formula & space group & method & result \\
\hline
ZrPtPb & F$\bar{4}$3m & DD-RSH-CAM & calculated energy gap 0.88 eV \\
Rh$_2$PdSb & P4/mmm & r2SCAN meta-GGA & DOS(E$_F$) (with SOC) 0.80 per eV per atom \\